Calculated properties

Compound & Space group & System & Method & Remark & Magnetic moment per atom [μ_B/atom] \\
\hline
Sc$_{6}$Ge & P$\bar{3}$1m, No. 162 & - & r²SCAN & - & 0.0 \\
niningerite (magnesium sulfide) & - & - & PBEsol & - & 0.0 \\
CeCoAl$_{4}$ & Pmma, No. 51 & - & PBEsol & - & 0.1 \\
Ag$_{2}$Al$_{13}$ & P$\bar{3}$m1, No. 164 & - & r²SCAN & - & 0.0 \\
Fe$_{5}$PtPd$_{3}$Ni & P4mm, No. 99 & - & PBEsol & - & 1.6 \\
CeNI & P4/nmm & - & r2SCAN+rVV10 & - & 0.0 \\
NiPd$_{3}$Ag & C2/c, No. 15 & - & BLYP & - & 0.3 \\
SmNi2Sb2 & P4/nmm & - & r²SCAN & 4f moments left out & 0.0 \\
Cr$_{4}$Cu$_{2}$CN & Pmm2, No. 25 & +1.5% uniaxial strain along [001] & HSE06 & doubtful: the run may have ended in a false, metastable or unconverged electronic or spin state & 0.0 \\
RuAuBi2O6 & R3 & - & HSEsol & - & 0.3 \\
LaCuZnAs$_{2}$ & P3m1, No. 156 & - & r2SCAN+rVV10 & - & 0.0 \\
Ba5Cr5O14 & P-3m1 & - & r²SCAN & - & 0.0 \\